lanthanum rhodium aluminum germanide La3RhAl3Ge2 in P-62m; r2SCAN meta-GGA; imaginary part of the interband dielectric function at 0.5 eV: 6.0; imaginary part of the interband dielectric function at 0.75 eV: 17; imaginary part of the interband dielectric function at 1 eV: 20; imaginary part of the interband dielectric function at 1.25 eV: 19; imaginary part of the interband dielectric function at 1.5 eV: 26; imaginary part of the interband dielectric function at 2 eV: 25
intermetallic Ga5Al6 in C2/m; r2SCAN meta-GGA; imaginary part of the interband dielectric function at 3 eV: 6.4; imaginary part of the interband dielectric function at 5 eV: 1.3
La2Pd4Ga3Sn in P-4m2; r2SCAN meta-GGA; imaginary part of the interband dielectric function at 0.5 eV: 74; imaginary part of the interband dielectric function at 0.75 eV: 62; imaginary part of the interband dielectric function at 1 eV: 43; imaginary part of the interband dielectric function at 1.25 eV: 29; imaginary part of the interband dielectric function at 1.5 eV: 19; imaginary part of the interband dielectric function at 2 eV: 12
BaRuAl3 in Pm-3m; r2SCAN meta-GGA; imaginary part of the interband dielectric function at 0.5 eV: 6.7; imaginary part of the interband dielectric function at 0.75 eV: 6.1; imaginary part of the interband dielectric function at 1 eV: 6.1; imaginary part of the interband dielectric function at 1.25 eV: 6.4; imaginary part of the interband dielectric function at 1.5 eV: 6.5; imaginary part of the interband dielectric function at 2 eV: 9.4
Y8P3S4 in C2/m; r2SCAN meta-GGA; imaginary part of the interband dielectric function at 0.5 eV: 46; imaginary part of the interband dielectric function at 0.75 eV: 39; imaginary part of the interband dielectric function at 1 eV: 20; imaginary part of the interband dielectric function at 1.25 eV: 16; imaginary part of the interband dielectric function at 1.5 eV: 9.6; imaginary part of the interband dielectric function at 2 eV: 4.0
intermetallic TiNi4Zn3 in Pmma; r2SCAN meta-GGA; imaginary part of the interband dielectric function at 0.5 eV: 63; imaginary part of the interband dielectric function at 0.75 eV: 68; imaginary part of the interband dielectric function at 1 eV: 40; imaginary part of the interband dielectric function at 1.25 eV: 27; imaginary part of the interband dielectric function at 1.5 eV: 24; imaginary part of the interband dielectric function at 2 eV: 24
Sr2Ga2Sn3 in Cmcm; r2SCAN meta-GGA; imaginary part of the interband dielectric function at 0.5 eV: 69; imaginary part of the interband dielectric function at 0.75 eV: 49; imaginary part of the interband dielectric function at 1 eV: 36; imaginary part of the interband dielectric function at 1.25 eV: 26; imaginary part of the interband dielectric function at 1.5 eV: 23; imaginary part of the interband dielectric function at 2 eV: 19
intermetallic LaPd4Ga8 in I4/mmm; r2SCAN meta-GGA; imaginary part of the interband dielectric function at 3 eV: 13; imaginary part of the interband dielectric function at 5 eV: 9.5
intermetallic WFeRu2 in P4/mmm; r2SCAN meta-GGA; imaginary part of the interband dielectric function at 0.5 eV: 87; imaginary part of the interband dielectric function at 0.75 eV: 61; imaginary part of the interband dielectric function at 1 eV: 53; imaginary part of the interband dielectric function at 1.25 eV: 48; imaginary part of the interband dielectric function at 1.5 eV: 48; imaginary part of the interband dielectric function at 2 eV: 43
intermetallic TiPd2Pt in P4/mmm; r2SCAN meta-GGA; imaginary part of the interband dielectric function at 0.5 eV: 8.9; imaginary part of the interband dielectric function at 0.75 eV: 14; imaginary part of the interband dielectric function at 1 eV: 27; imaginary part of the interband dielectric function at 1.25 eV: 44; imaginary part of the interband dielectric function at 1.5 eV: 47; imaginary part of the interband dielectric function at 2 eV: 48
NbAl in P4/mmm; r2SCAN meta-GGA; imaginary part of the interband dielectric function at 0.5 eV: 74; imaginary part of the interband dielectric function at 0.75 eV: 44; imaginary part of the interband dielectric function at 1 eV: 31; imaginary part of the interband dielectric function at 1.25 eV: 24; imaginary part of the interband dielectric function at 1.5 eV: 21; imaginary part of the interband dielectric function at 2 eV: 17
Zr4RhZn in P4/mmm; r2SCAN meta-GGA; imaginary part of the interband dielectric function at 0.5 eV: 64; imaginary part of the interband dielectric function at 0.75 eV: 47; imaginary part of the interband dielectric function at 1 eV: 37; imaginary part of the interband dielectric function at 1.25 eV: 29; imaginary part of the interband dielectric function at 1.5 eV: 26; imaginary part of the interband dielectric function at 2 eV: 31